DFT results

When the Al₀.₃₁₂₅Ga₀.₆₈₇₅As₀.₆₈₇₅Sb₀.₃₁₂₅/Al₀.₆₈₇₅Ga₀.₃₁₂₅As₀.₄₃₇₅Sb₀.₅₆₂₅ interface on GaAs₀.₄₃₇₅Sb₀.₅₆₂₅(001) is calculated with HSE06 + spin-orbit coupling, the conduction band lineup (Al₀.₆₈₇₅Ga₀.₃₁₂₅As₀.₄₃₇₅Sb₀.₅₆₂₅ measured from Al₀.₃₁₂₅Ga₀.₆₈₇₅As₀.₆₈₇₅Sb₀.₃₁₂₅) is 0.440 eV, the valence band lineup (Al₀.₃₁₂₅Ga₀.₆₈₇₅As₀.₆₈₇₅Sb₀.₃₁₂₅ measured from Al₀.₆₈₇₅Ga₀.₃₁₂₅As₀.₄₃₇₅Sb₀.₅₆₂₅) is 0.0647 eV, the theoretical bandgap of Al₀.₃₁₂₅Ga₀.₆₈₇₅As₀.₆₈₇₅Sb₀.₃₁₂₅ is 1.01 eV and the theoretical bandgap of Al₀.₆₈₇₅Ga₀.₃₁₂₅As₀.₄₃₇₅Sb₀.₅₆₂₅ is 1.51 eV.

When the PbHf₀.₂₅Sn₀.₇₅O₃/PbSnO₃ interface on PbHf₀.₂₅Sn₀.₇₅O₃(001) is calculated with a dielectric-dependent hybrid + spin-orbit coupling (remark: this method failed a lab check: barrier for electrons), the conduction band lineup (PbSnO₃ measured from PbHf₀.₂₅Sn₀.₇₅O₃) is -0.805 eV.

We ran a dielectric-dependent hybrid + spin-orbit coupling on the LaYO₃/LaLuO₃ interface on LaLuO₃(001) (remark: this method failed a lab check: barrier for electrons) and found that its conduction band lineup (LaLuO₃ measured from LaYO₃) is 0.0682 eV.

We ran HSE06 + spin-orbit coupling on AlAs0.1875Sb0.8125/GaSb on GaSb(001) and found that its conduction band lineup (GaSb measured from AlAs₀.₁₈₇₅Sb₀.₈₁₂₅) is -0.318 eV, its valence band lineup (AlAs₀.₁₈₇₅Sb₀.₈₁₂₅ measured from GaSb) is -0.534 eV, its theoretical bandgap of AlAs₀.₁₈₇₅Sb₀.₈₁₂₅ is 1.441 eV and its theoretical bandgap of GaSb is 0.589 eV.

When the InAs/Al₀.₅₆₂₅Ga₀.₄₃₇₅As₀.₁₂₅Sb₀.₈₇₅ interface on InAs(110) is calculated with HSE06 + spin-orbit coupling, the conduction band lineup (Al₀.₅₆₂₅Ga₀.₄₃₇₅As₀.₁₂₅Sb₀.₈₇₅ measured from InAs) is 1.317 eV, the valence band lineup (InAs measured from Al₀.₅₆₂₅Ga₀.₄₃₇₅As₀.₁₂₅Sb₀.₈₇₅) is -0.335 eV, the theoretical bandgap of InAs is 0.300 eV and the theoretical bandgap of Al₀.₅₆₂₅Ga₀.₄₃₇₅As₀.₁₂₅Sb₀.₈₇₅ is 1.282 eV.

We ran HSE06 + spin-orbit coupling on In0.4375Al0.3125Ga0.25As/GaAs0.5625Sb0.4375 on InP(001) and found that its conduction band lineup (GaAs₀.₅₆₂₅Sb₀.₄₃₇₅ measured from In₀.₄₃₇₅Al₀.₃₁₂₅Ga₀.₂₅As) is 0.117 eV, its valence band lineup (In₀.₄₃₇₅Al₀.₃₁₂₅Ga₀.₂₅As measured from GaAs₀.₅₆₂₅Sb₀.₄₃₇₅) is -0.520 eV, its theoretical bandgap of In₀.₄₃₇₅Al₀.₃₁₂₅Ga₀.₂₅As is 1.094 eV and its theoretical bandgap of GaAs₀.₅₆₂₅Sb₀.₄₃₇₅ is 0.690 eV.

We ran HSE06 + spin-orbit coupling on In0.25Al0.25Ga0.5P/Al0.9375Ga0.0625As0.125P0.875 on GaP(001) and found that its conduction band lineup (Al₀.₉₃₇₅Ga₀.₀₆₂₅As₀.₁₂₅P₀.₈₇₅ measured from In₀.₂₅Al₀.₂₅Ga₀.₅P) is -0.335 eV, its valence band lineup (In₀.₂₅Al₀.₂₅Ga₀.₅P measured from Al₀.₉₃₇₅Ga₀.₀₆₂₅As₀.₁₂₅P₀.₈₇₅) is 0.406 eV, its theoretical bandgap of In₀.₂₅Al₀.₂₅Ga₀.₅P is 2.01 eV and its theoretical bandgap of Al₀.₉₃₇₅Ga₀.₀₆₂₅As₀.₁₂₅P₀.₈₇₅ is 2.08 eV.

When the β-Al₁.₂₅In₀.₂₅Ga₀.₅O₃/β-Al₀.₅In₀.₂₅Ga₁.₂₅O₃ interface on β-Al₁.₂₅In₀.₂₅Ga₀.₅O₃(010) is calculated with a dielectric-dependent hybrid + spin-orbit coupling, the conduction band lineup (β-Al₀.₅In₀.₂₅Ga₁.₂₅O₃ measured from β-Al₁.₂₅In₀.₂₅Ga₀.₅O₃) is -0.539 eV, the theoretical bandgap of β-Al₁.₂₅In₀.₂₅Ga₀.₅O₃ is 6.031 eV and the theoretical bandgap of β-Al₀.₅In₀.₂₅Ga₁.₂₅O₃ is 5.220 eV.

When the SiGe (Ge fraction 0.46875)/GeSn (Sn fraction 0.03125) interface on Ge(001) is calculated with HSE06 + spin-orbit coupling, the conduction band lineup (Ge₀.₉₆₈₇₅Sn₀.₀₃₁₂₅ measured from Si₀.₅₃₁₂₅Ge₀.₄₆₈₇₅) is 0.339 eV, the valence band lineup (Si₀.₅₃₁₂₅Ge₀.₄₆₈₇₅ measured from Ge₀.₉₆₈₇₅Sn₀.₀₃₁₂₅) is -0.371 eV, the theoretical bandgap of Si₀.₅₃₁₂₅Ge₀.₄₆₈₇₅ is 0.646 eV and the theoretical bandgap of Ge₀.₉₆₈₇₅Sn₀.₀₃₁₂₅ is 0.614 eV.

When the GaN/InGaN (In fraction 0.25) interface on GaN(10−10) is calculated with HSE06 + spin-orbit coupling, the conduction band lineup (In₀.₂₅Ga₀.₇₅N measured from GaN) is -0.589 eV, the theoretical bandgap of GaN is 3.22 eV and the theoretical bandgap of In₀.₂₅Ga₀.₇₅N is 2.43 eV.

When the GaAs/In₀.₄₃₇₅Al₀.₁₈₇₅Ga₀.₃₇₅P interface on GaAs(001) is calculated with HSE06 + spin-orbit coupling, the conduction band lineup (In₀.₄₃₇₅Al₀.₁₈₇₅Ga₀.₃₇₅P measured from GaAs) is 0.303 eV, the valence band lineup (GaAs measured from In₀.₄₃₇₅Al₀.₁₈₇₅Ga₀.₃₇₅P) is 0.570 eV, the theoretical bandgap of GaAs is 1.304 eV and the theoretical bandgap of In₀.₄₃₇₅Al₀.₁₈₇₅Ga₀.₃₇₅P is 2.177 eV.

When In0.5625Ga0.4375P/InP on InP(001) is calculated with HSE06 + spin-orbit coupling, the conduction band lineup (InP measured from In₀.₅₆₂₅Ga₀.₄₃₇₅P) is -0.159 eV, the valence band lineup (In₀.₅₆₂₅Ga₀.₄₃₇₅P measured from InP) is 0.183 eV, the theoretical bandgap of In₀.₅₆₂₅Ga₀.₄₃₇₅P is 1.360 eV and the theoretical bandgap of InP is 1.384 eV.

We ran HSE06 + spin-orbit coupling on InAs0.5625Sb0.4375/Al0.1875Ga0.8125Sb on InP0.5Sb0.5(001) (remark: a layer has next to no gap) and found that its conduction band lineup (Al₀.₁₈₇₅Ga₀.₈₁₂₅Sb measured from InAs₀.₅₆₂₅Sb₀.₄₃₇₅) is 0.727 eV, its valence band lineup (InAs₀.₅₆₂₅Sb₀.₄₃₇₅ measured from Al₀.₁₈₇₅Ga₀.₈₁₂₅Sb) is -0.156 eV, its theoretical bandgap of InAs₀.₅₆₂₅Sb₀.₄₃₇₅ is 0.0342 eV and its theoretical bandgap of Al₀.₁₈₇₅Ga₀.₈₁₂₅Sb is 0.606 eV.

We ran HSE06 + spin-orbit coupling on the GeSn (Sn fraction 0.125)/Si₀.₁₂₅Ge₀.₇₈₁₂₅Sn₀.₀₉₃₇₅ interface on Ge₀.₉Sn₀.₁(001) and found that its conduction band lineup (Si₀.₁₂₅Ge₀.₇₈₁₂₅Sn₀.₀₉₃₇₅ measured from Ge₀.₈₇₅Sn₀.₁₂₅) is 0.223 eV, its valence band lineup (Ge₀.₈₇₅Sn₀.₁₂₅ measured from Si₀.₁₂₅Ge₀.₇₈₁₂₅Sn₀.₀₉₃₇₅) is 0.109 eV, its theoretical bandgap of Ge₀.₈₇₅Sn₀.₁₂₅ is 0.280 eV and its theoretical bandgap of Si₀.₁₂₅Ge₀.₇₈₁₂₅Sn₀.₀₉₃₇₅ is 0.613 eV.

When the MgZnO (Mg fraction 0.125)/CdZnO (Cd fraction 0.25) interface on Mg₀.₁₂₅Zn₀.₈₇₅O(10−10) is calculated with HSE06 + spin-orbit coupling, the conduction band lineup (Cd₀.₂₅Zn₀.₇₅O measured from Mg₀.₁₂₅Zn₀.₈₇₅O) is -0.653 eV, the theoretical bandgap of Mg₀.₁₂₅Zn₀.₈₇₅O is 2.74 eV and the theoretical bandgap of Cd₀.₂₅Zn₀.₇₅O is 1.92 eV.

When the Al₀.₅₆₂₅Ga₀.₄₃₇₅As₀.₈₇₅Sb₀.₁₂₅/AlAs interface on GaAs(001) is calculated with HSE06 + spin-orbit coupling, the conduction band lineup (AlAs measured from Al₀.₅₆₂₅Ga₀.₄₃₇₅As₀.₈₇₅Sb₀.₁₂₅) is -0.208 eV, the valence band lineup (Al₀.₅₆₂₅Ga₀.₄₃₇₅As₀.₈₇₅Sb₀.₁₂₅ measured from AlAs) is 0.519 eV, the theoretical bandgap of Al₀.₅₆₂₅Ga₀.₄₃₇₅As₀.₈₇₅Sb₀.₁₂₅ is 1.660 eV and the theoretical bandgap of AlAs is 1.971 eV.

When the In₀.₁₂₅Al₀.₈₇₅As₀.₄₃₇₅P₀.₅₆₂₅/In₀.₁₂₅Al₀.₈₇₅As₀.₅₆₂₅P₀.₄₃₇₅ interface on GaAs(001) is calculated with HSE06 + spin-orbit coupling, the conduction band lineup (In₀.₁₂₅Al₀.₈₇₅As₀.₅₆₂₅P₀.₄₃₇₅ measured from In₀.₁₂₅Al₀.₈₇₅As₀.₄₃₇₅P₀.₅₆₂₅) is 0.057 eV, the valence band lineup (In₀.₁₂₅Al₀.₈₇₅As₀.₄₃₇₅P₀.₅₆₂₅ measured from In₀.₁₂₅Al₀.₈₇₅As₀.₅₆₂₅P₀.₄₃₇₅) is -0.051 eV, the theoretical bandgap of In₀.₁₂₅Al₀.₈₇₅As₀.₄₃₇₅P₀.₅₆₂₅ is 1.961 eV and the theoretical bandgap of In₀.₁₂₅Al₀.₈₇₅As₀.₅₆₂₅P₀.₄₃₇₅ is 1.967 eV.

We ran HSE06 + spin-orbit coupling on the In₀.₈₇₅Al₀.₁₂₅As₀.₁₈₇₅Sb₀.₈₁₂₅/InAlSb (In fraction 0.75) interface on In₀.₉₃₇₅Ga₀.₀₆₂₅Sb(110) (remark: a layer has next to no gap) and found that its conduction band lineup (In₀.₇₅Al₀.₂₅Sb measured from In₀.₈₇₅Al₀.₁₂₅As₀.₁₈₇₅Sb₀.₈₁₂₅) is 0.404 eV, its valence band lineup (In₀.₈₇₅Al₀.₁₂₅As₀.₁₈₇₅Sb₀.₈₁₂₅ measured from In₀.₇₅Al₀.₂₅Sb) is -0.005 eV, its theoretical bandgap of In₀.₈₇₅Al₀.₁₂₅As₀.₁₈₇₅Sb₀.₈₁₂₅ is -0.008 eV and its theoretical bandgap of In₀.₇₅Al₀.₂₅Sb is 0.391 eV.

We ran HSE06 + spin-orbit coupling on the GaAs/InGaP (In fraction 0.625) interface on GaAs(001) and found that its conduction band lineup (In₀.₆₂₅Ga₀.₃₇₅P measured from GaAs) is 0.040 eV, its valence band lineup (GaAs measured from In₀.₆₂₅Ga₀.₃₇₅P) is 0.400 eV, its theoretical bandgap of GaAs is 1.304 eV and its theoretical bandgap of In₀.₆₂₅Ga₀.₃₇₅P is 1.745 eV.

We ran a dielectric-dependent hybrid + spin-orbit coupling on the BaHf₀.₇₅Ti₀.₂₅O₃/CaZrO₃ interface on PrScO₃(001) (remark: this method failed a lab check: barrier for electrons) and found that its conduction band lineup (CaZrO₃ measured from BaHf₀.₇₅Ti₀.₂₅O₃) is 1.41 eV.

We ran HSE06 + spin-orbit coupling on In0.5625Ga0.4375As/In0.6875Al0.3125As on In0.625Al0.375As(001) and found that its conduction band lineup (In₀.₆₈₇₅Al₀.₃₁₂₅As measured from In₀.₅₆₂₅Ga₀.₄₃₇₅As) is 0.295 eV, its valence band lineup (In₀.₅₆₂₅Ga₀.₄₃₇₅As measured from In₀.₆₈₇₅Al₀.₃₁₂₅As) is 0.154 eV, its theoretical bandgap of In₀.₅₆₂₅Ga₀.₄₃₇₅As is 0.540 eV and its theoretical bandgap of In₀.₆₈₇₅Al₀.₃₁₂₅As is 0.990 eV.

We ran HSE06 + spin-orbit coupling on the AlGaP (Al fraction 0.5625)/AlP interface on GaP(001) and found that its conduction band lineup (AlP measured from Al₀.₅₆₂₅Ga₀.₄₃₇₅P) is -0.269 eV, its valence band lineup (Al₀.₅₆₂₅Ga₀.₄₃₇₅P measured from AlP) is 0.262 eV, its theoretical bandgap of Al₀.₅₆₂₅Ga₀.₄₃₇₅P is 2.211 eV and its theoretical bandgap of AlP is 2.204 eV.

We ran HSE06 + spin-orbit coupling on the InAs/GaSb interface on GaSb(110) and found that its conduction band lineup (GaSb measured from InAs) is 0.931 eV, its valence band lineup (InAs measured from GaSb) is -0.591 eV, its theoretical bandgap of InAs is 0.253 eV and its theoretical bandgap of GaSb is 0.593 eV. Measurements on the interface of GaSb with InAs find a valence band offset of 0.51 eV (in size, InAs grown on GaSb). Measurements on the interface of InAs with GaSb find a conduction band offset of 0.88 eV (GaSb's edge is the higher, 300 K).

When the BaZrO₃/PbHfO₃ interface on BaZrO₃(001) is calculated with a dielectric-dependent hybrid + spin-orbit coupling (remark: this method failed a lab check: barrier for electrons), the conduction band lineup (PbHfO₃ measured from BaZrO₃) is -1.298 eV.